Simulation summary

CsF6MoZn (Imma) by HSE06 -> calculated min. direct gap 4.08 eV
CeCl6NaRb2 (Fm-3m) by r2SCAN+U -> calculated min. direct gap 2.15 eV
Bi7Ti4TaO21 (C2) by HSE06 -> calculated min. direct gap 4.05 eV, calculated band gap in the presence of spin-orbit coupling 3.41 eV, calculated spin-orbit-corrected direct band-gap energy 3.59 eV
F8K2Mn3 (C2/m) by HSE06 -> calculated min. direct gap 4.56 eV
Ga2O7RaSb2 (R32) by HSE06 -> calculated min. direct gap 4.70 eV, calculated band gap in the presence of spin-orbit coupling 4.42 eV, calculated spin-orbit-corrected direct band-gap energy 4.68 eV
AsP3Ru (Pc) by HSE06 -> calculated min. direct gap 1.48 eV
beta-O7V2Zn2 by HSE06 -> calculated min. direct gap 3.81 eV, calculated band gap in the presence of spin-orbit coupling 3.58 eV
Li3V5O10 (P1) by r2SCAN+U -> calculated min. direct gap 0.67 eV
cubic F2Sr (Fm-3m) by HSE06 -> calculated min. direct gap 9.12 eV, calculated band gap in the presence of spin-orbit coupling 9.02 eV
AgRbSe3 (C2/c) by HSE06 -> calculated min. direct gap 1.68 eV, calculated band gap in the presence of spin-orbit coupling 1.14 eV
AlS4ScSeZn2 (R3m) by HSE06 -> calculated min. direct gap 2.24 eV, calculated band gap in the presence of spin-orbit coupling 1.95 eV
K4Nb2S11 (Pca21), at the r2SCAN+rVV10 geometry by G0W0@HSE06 -> calculated min. direct gap 3.09 eV
BaO7P2Pd (C2/c) by HSE06 -> calculated min. direct gap 3.81 eV, calculated band gap in the presence of spin-orbit coupling 3.76 eV
CsLiO8Re2 (P-3m1) by HSE06 -> calculated min. direct gap 5.82 eV, calculated band gap in the presence of spin-orbit coupling 5.79 eV, calculated spin-orbit-corrected direct band-gap energy 5.79 eV
CuO4PTl (C2/c) by r2SCAN -> calculated min. direct gap 1.70 eV, calculated band gap in the presence of spin-orbit coupling 1.65 eV
CeN2PaTe (I4mm) by r2SCAN -> calculated min. direct gap 0.16 eV, calculated band gap in the presence of spin-orbit coupling 0.08 eV